## MgCo6AsP3 (Amm2, No. 38), (122) slab, terminated by CoP over 3 Co
r²SCAN results
WF: 4.43 eV